ordered InSe$_{0.5}$S$_{0.5}$ (space group P6$_{3}$mc) was studied in rVV10, where its conventional cell volume equals 233.0 Å³ and its number of atoms in the cell equals 8. Within PET-OMAD-S+D3(BJ) (machine-learned potential), ordered Cd$_{0.5}$Zn$_{0.5}$Se$_{0.25}$Te$_{0.75}$ (space group Pmm2) is found to have a conventional cell volume (8 atoms) of 227.2 Å³. WHfO$_{5}$ (space group Pmma) was studied in GGA-PBEsol, where its conventional cell volume equals 174.8 Å³, its number of atoms in the cell equals 14 and its volume per atom equals 12.49 Å³. TaHfCu$_{6}$Te$_{7}$I (space group R3m) was studied in r²SCAN, where its conventional cell volume (hexagonal axes) equals 1310 Å³ and its number of formula units Z equals 3. Within r²SCAN, SnCaO$_{3}$ (space group Cmcm) is found to have a conventional cell volume of 243.6 Å³ and a number of formula units Z of 4. TaZr$_{2}$SiC$_{4}$ (space group P3m1) was studied in PET-MAD-S 1.6 (machine-learned potential), where its conventional cell volume equals 114.3 Å³, its number of formula units Z equals 1 and its volume per atom equals 14.29 Å³. AlSc$_{3}$N$_{4}$ (space group Pm$\bar{3}$m) was studied in DFT-LDA, where its conventional cell volume equals 82.89 Å³ and its number of formula units Z equals 1. SiCu$_{3}$ (space group Pm$\bar{3}$m) was studied in MACE-MPA-0 (machine-learned potential), where its conventional cell volume equals 48.11 Å³ and its number of formula units Z equals 1. Within PET-OMat-S (machine-learned potential), Ru$_{3}$Ir (space group Cmmm) is found to have a conventional cell volume of 111.8 Å³ and a number of atoms in the cell of 8. NbWMoMn (space group Imm2) was studied in HSE, where its conventional cell volume equals 118.8 Å³, its number of atoms in the cell equals 8 and its volume per atom equals 14.86 Å³. HfO$_{2}$ (space group P$\bar{3}$m1) was studied in HSE06+D3(BJ), where its conventional cell volume (3 atoms) equals 40.70 Å³. Within GGA-PBEsol, stishovite (SiO$_{2}$) is found to have a conventional cell volume (Z = 2) of 47.73 Å³. Ti$_{6}$O$_{7}$ (space group Fm$\bar{3}$m) was studied in r²SCAN, where its conventional cell volume equals 542.4 Å³, its number of atoms in the cell equals 52 and its volume per atom equals 10.43 Å³. Within MACE-MPA-0 (machine-learned potential), GaInNSb (space group R3m) is found to have a conventional cell volume (hexagonal axes, 12 atoms) of 266.7 Å³. A15 PtMo$_{3}$ (space group Pm$\bar{3}$n) was studied in GGA-PBEsol, where its conventional cell volume equals 121.7 Å³ and its number of formula units Z equals 2. Cu$_{3}$PS$_{4}$ (space group I$\bar{4}$2m) was studied in GGA-PBEsol, where its conventional cell volume (16 atoms) equals 268.9 Å³ and its volume per atom equals 16.80 Å³. Within r²SCAN, Pd3Se4 (space group C2/m) is found to have a conventional cell volume (14 atoms) of 275.7 Å³. Within r²SCAN, alpha-SrSiO3 (space group C2/c) is found to have a conventional cell volume of 894.0 Å³ and a number of formula units Z of 12. LaPtGa3 (space group I4mm) was studied in r²SCAN, where its conventional cell volume equals 200.6 Å³ and its number of atoms in the cell equals 10. Within r²SCAN, Zr10Al9C16 (space group P63/mmc) is found to have a conventional cell volume of 856.8 Å³, a number of formula units Z of 2 and a volume per atom of 12.24 Å³. Within r²SCAN, ZrSc$_{4}$N$_{2}$ (space group C2/m) is found to have a conventional cell volume (Z = 18) of 2118 Å³. Within r²SCAN, Ga$_{6}$Ni$_{6}$Ca (space group Immm) is found to have a conventional cell volume (Z = 2) of 348.9 Å³. Within r²SCAN+rVV10, Nb$_{2}$TiZr$_{3}$Sc$_{2}$C$_{8}$ (space group C2/m) is found to have a conventional cell volume of 382.8 Å³, a number of formula units Z of 2 and a volume per atom of 11.96 Å³. ordered Mg$_{0.2}$Hg$_{0.8}$S (space group I$\bar{4}$m2) was studied in r²SCAN, where its conventional cell volume equals 506.3 Å³, its number of atoms in the cell equals 20 and its volume per atom equals 25.32 Å³. Within MACE-MPA-0+D3(BJ) (machine-learned potential), Lu2InSbO6 (space group R3) is found to have a conventional cell volume (hexagonal axes) of 409.2 Å³ and a number of atoms in the cell of 30. RbAg$_{2}$PS$_{4}$ (space group I$\bar{4}$2m) was studied in r²SCAN, where its conventional cell volume (16 atoms) equals 373.4 Å³. Ag$_{3}$Y$_{2}$ (space group I4/mmm) was studied in SevenNet-0 (machine-learned potential), where its conventional cell volume (10 atoms) equals 228.3 Å³ and its volume per atom equals 22.83 Å³. wurtz-stannite Ag$_{2}$ZnSiS$_{4}$ was studied in SevenNet-l3i5 (machine-learned potential), where its conventional cell volume (Z = 2) equals 342.4 Å³. Within GGA-PBEsol, Ru$_{5}$AgCo$_{4}$ (space group P4/mmm) is found to have a conventional cell volume of 124.2 Å³ and a number of atoms in the cell of 10. Within MACE-MPA-0+D3(BJ) (machine-learned potential), ordered Sc$_{0.5}$Al$_{0.5}$N (space group C2/m) is found to have a conventional cell volume (16 atoms) of 157.7 Å³. Within r²SCAN+rVV10, rock-salt EuS (space group Fm$\bar{3}$m) is found to have a conventional cell volume of 198.6 Å³, a number of atoms in the cell of 8 and a volume per atom of 24.83 Å³. SiC (space group P3m1) was studied in PET-OMAD-S (machine-learned potential), where its conventional cell volume equals 64.28 Å³ and its number of formula units Z equals 3.